DFT results

According to r²SCAN+rVV10, monoclinic K2PaPuSe4 [P2/m] has a DOS at E_F with SOC of 0.54 per eV per atom.
According to r²SCAN+rVV10, amorphous Si74N17O9 at 2.383 g/cm³ (remark: a learned potential made the glass) has a pressure in the simulation cell of -1.4 GPa.
At the HSE06+BSE level, the (001) surface of K2MgH4 [I4/mmm] (6.7 Å film) shows a binding energy of the lowest zero-momentum exciton of 1.224 eV and an energy of the first bright exciton of 2.563 eV.
At the r²SCAN+D3(BJ) level, trigonal H2Mg2O3 [P-3m1] (-1% uniaxial strain along [11-20]) shows a frequency of the lowest Γ-point optical mode (negative values denote imaginary frequencies) of 152.4 cm⁻¹.
At the r²SCAN+rVV10 level, trigonal Br9Cs3NaPu2 [P-3m1] shows a formation enthalpy of -1.98 eV/atom.
According to HSE, trigonal AgMnSe2 [P3m1] has a calculated VBM–CBM gap of 0.00 eV.
According to r²SCAN, Ru2CrSb [Fm-3m] (remark: metallic, and in good metals electrons carry most of the heat) has a bulk/shear modulus ratio of 2.19, a longitudinal speed of sound of 5.76 km s⁻¹, a v_t of 3.07 km s⁻¹, a v_m of 3.43 km s⁻¹, a T_D of 415 K and a κ_L,min of 1.1 W/m·K.
At the r²SCAN + SOC level, monoclinic F8GePb2 [C2/m] shows an energy separation of the spin-split valence bands of 0.00 meV, a valence-band spin-splitting coefficient α of 0.00 eV Å, a conduction-band spin splitting of 0.00 meV and a CB spin-splitting coefficient α of 0.00 eV Å.
According to r²SCAN, SrCa2SiO [P4/mmm] has a main component V_zz of the EFG tensor at Sr of -6.25 ×10²¹ V/m², a Sr-site field-gradient asymmetry parameter of 0.00, an absolute value of eQV_zz/h at the strontium nucleus of 46.1 MHz, a highest nuclear quadrupole resonance frequency of strontium of 7.68 MHz, a main component V_zz of the EFG tensor at Ca of -4.20 ×10²¹ V/m² and a Ca-site field-gradient asymmetry parameter of 0.01.
According to GFN1-xTB (tight binding), rutile-type O2Ru (+1.5% biaxial strain in the (110) plane) has a frequency of the lowest Γ-point optical mode (negative values denote imaginary frequencies) of 136.4 cm⁻¹.
According to HISS, trigonal NTi2 (10-11) [P-31m] (12.9 Å film) has a calculated VBM–CBM gap of 0.00 eV.
According to r²SCAN, orthorhombic BiO2 [Pmc21] has an electron Fröhlich parameter α_e of 2.52, a stabilisation energy of the electron polaron of 116 meV, a Fröhlich electron-phonon coupling parameter for holes of 4.59, a hole polaron stabilization energy of 223 meV and an average longitudinal optical (LO) phonon energy of 46 meV.
According to r²SCAN+rVV10, the fcc Rh (110)/cubic Ir (110) interface, fit 2 has a work of separation per unit area of 6.75 J/m2, a smallest cross-interface atomic separation of 2.70 angstrom and a work function of Rh minus that of Ir of -0.518 eV.
At the a learned potential level, non-crystalline Al18.7Si16.4Sr3.9O53.7N7.3 shows a volumetric mass density of 2.877 g cm⁻³, a number density of 76.395 atoms/nm³ and a mean coordination number (CN) of cations of 4.419.
At the r²SCAN+rVV10 level, monoclinic C6H13NO4 [P2/c] shows a single-crystal elastic constant C46 of 5.0 GPa.
According to r²SCAN+rVV10, 2H-Te2W [P63/mmc] has a u_rms,∥c(W, 298 K) of 0.078 angstrom, a √⟨u_⊥c²⟩ of W at 298 K of 0.074 angstrom, a u_rms,∥c(Te, 298 K) of 0.086 angstrom and a √⟨u_⊥c²⟩ of Te at 298 K of 0.076 angstrom.